Computed values

Mg₆Cu₆Zn (#191); r²SCAN; unit cell volume (Z = 1): 204.4 Å³